Computed values

SevenNet-0 (machine-learned potential) gives TiAlCu$_{3}$ [R$\bar{3}$m] (R-3m order with 37% unlike pairs) an average volume per atom of 13.4 Å3/atom.
r²SCAN+rVV10 with HSE06 band edges gives the strontium vacancy (V$_{\mathrm{Sr}}$) in Sr$_{3}$TeS$_{2}$ [Immm] (site 4i at 0 0 0.32) (remark: further charges may be stable) a zero-phonon line (ZPL) for electron capture at q = -1 of 1.72 eV, a lattice relaxation energy for electron capture by the -1 charge state of 0.59 eV, an average phonon energy for electron capture in charge state -1 of 17 meV, a Huang–Rhys factor (lower bound) for electron capture in the -1 charge state of 34.8, a classical nonradiative multiphonon (NMP) barrier for electron capture in charge state -1 of 0.54 eV and a PL peak position for radiative electron capture by the -1 charge state of 1.13 eV.
r²SCAN with HSE06 band edges predicts that hydrogen in an interstitial position (H$_{\mathrm{i}}$) in hexagonal β-CuSCN has a zero-phonon line (ZPL) for electron capture at q = 0 of 2.03 eV, a lattice relaxation energy for electron capture by the 0 charge state of 0.38 eV, an average phonon energy for electron capture in charge state 0 of 86 meV, a classical nonradiative multiphonon (NMP) barrier for electron capture in charge state 0 of 1.77 eV, a PL peak position for radiative electron capture by the 0 charge state of 1.64 eV and a luminescence band width at 300 K for capture of an electron by the defect with charge 0 of 0.44 eV.
BEEF-vdW gives FeCoAl2 [Fm-3m] (at 15 GPa) a lowest optical phonon frequency at Γ (imaginary shown as negative) of 276.1 cm⁻¹.
MACE-MPA-0 (machine-learned potential) predicts that Nb$_{2}$CoAl$_{3}$ [Cmmm] has a bulk modulus B$_{0}$ of 163 GPa.
MN15-L predicts that Na2TaBiO6 [R3] has a calculated largest gap near E$_{F}$ of 2.175 eV and a calculated ε(lowest unoccupied) − ε(highest occupied) of 2.175 eV.
r²SCAN+rVV10 predicts that Hf$_{4}$BTe$_{5}$ [C2/m] has an avg. Bader vol. (Hf) of 14.5 Å^3, an avg. Bader vol. (B) of 18.7 Å^3 and an avg. Bader vol. (Te) of 34.3 Å^3.
r²SCAN+rVV10 predicts that Rb$_{2}$ScPuSe$_{4}$ [P2/m] has an on-site magnetic moment m_Pu of 4.80 Bohr magnetons.
DFT-r2SCAN gives Fe2Co3Ga [P-3m1] (+1% biaxial strain in the (0001) plane) a net magnetic moment μ of 1.67 μ_B/atom.
DFT-r2SCAN predicts that Mg2CoRhO6 [R3] has a net magnetic moment μ of 0.20 μ_B/atom.
r²SCAN+U predicts that Ca$_{2}$ScWO$_{6}$ [C2/m] has an electron effective mass perpendicular to the bc plane of 0.72 m0, an electron mass parallel to the b-axis of 1.3 m0 and an electron effective mass along c of 1.3 m0.
DFT-PBEsol gives Zr$_{5}$Sb$_{4}$ [P6$_{3}$/mcm] (-1% biaxial strain in the (11-20) plane) an average volume per atom of 21.3 Å3/atom.
r²SCAN+U gives Ca$_{3}$FeRhO$_{6}$ [R$\bar{3}$c] a ΔE$_{hull}$ of 10 meV/atom and a volumetric mass density of 4.79 g/cm3.
HSE06+SOC predicts that conduction-band electrons in Sr$_{2}$GaTaO$_{6}$ [I4/m] has a max. power factor/τ (Seebeck magnitude ≥ 100 μV/K, T = 300 K) of 10 ×10¹⁰ W/(m K² s).
r²SCAN+U gives Ti2GeO3 [C2/m] a ΔH$_{f}$ of -2.53 eV atom⁻¹.
DFT-r2SCAN predicts that GaSn$_{2}$Ge [I$\bar{4}$2d] has a CIELAB lightness of 63, a CIELAB a* (+ red, − green) of 5, a b* value of -6 and a C*$_{ab}$ of 8.